Calculated properties

At the r2SCAN+rVV10 level, AgInO5As (P212121) shows a magnetic moment of 0.00 μB/formula unit.

At the HSE06 level, RhCoLu2O6 (P21/c) shows a magnetic moment of 0.00 μB/formula unit.

At the r2SCAN level, Fe2HfP2 (Pnma) shows a magnetic moment of 0.00 μB per formula unit.

According to vdW-DF-cx, SnVSe4 (P2/m) (remark: another spin order may be lower) has a net magnetic moment per f.u. of 0.73 μB.

At the PBE level, VTi2TaO8 (Cm) (remark: another spin order may be lower) shows a net magnetic moment of 2.00 μB per formula unit.

At the r2SCAN level, Be3SrO4 (P-62c) shows a net magnetic moment per f.u. of 0.00 μB.

At the PBE+U level, FeBr2 (P42/mnm) (remark: not the ground state) shows a magnetic moment of 4.00 μB per formula unit.

According to r2SCAN, calcium hafnium oxide (R32) has a total spin moment of 0.00 μB/formula unit.

At the PBEsol level, MgCu2VTe4 (I-42m) (remark: another spin order may be lower) shows a net moment per formula unit of 1.00 μB.

At the r2SCAN level, CuCdP (F-43m) shows a net moment of 0.00 μB/formula unit.

According to r2SCAN, LiMgTa4O12 (Pmmm) has a total magnetic moment of 0.00 μB/formula unit.

At the r2SCAN level, Al7La3 (Cmcm) shows a total magnetic moment of 0.00 μB/formula unit.

According to LDA+U, CoCd2MgO4 (R3m) (remark: not the ground state) has a total spin moment per formula unit of 3.00 μB.

At the r2SCAN+U level, TiFe15CdGe7O32 (Cm) shows a total moment μ_tot of 0.00 μB per formula unit.

According to PBE, Al2Co3C (P4332) has a magnetic moment per formula unit of 0.00 μB.

At the r2SCAN level, NiCo3Rh2 (P3m1) (remark: another spin order may be lower) shows a total magnetic moment of 7.53 μB/formula unit.

At the r2SCAN level, CuAl5S8 (F-43m) shows a net magnetic moment of 0.00 μB/formula unit.

At the r2SCAN level, wurtzite gallium mononitride shows a magnetic moment per formula unit of 0.00 μB.

At the rev-vdW-DF2 level, Hf2Te3 (I-4m2) shows a total magnetic moment per formula unit of 0.00 μB.

At the revTPSS level, Mo3Ni2O8 (P63mc) shows a total magnetic moment of 4.00 μB/formula unit.

According to r2SCAN+U, CoMg2LiO4 (R-3m) has a net moment per formula unit of 0.00 μB.

At the PBEsol level, Pt2Ni2Rh3 (Cmcm) (remark: another spin order may be lower) shows a magnetic moment per formula unit of 2.40 μB.

At the r2SCAN+U+rVV10 level, GdBiCuO4 (I4mm) shows a net magnetic moment of 0.00 μB per formula unit.

At the r2SCAN level, Bi3LuO6 (I-42m) shows a total spin moment of 0.00 μB/formula unit.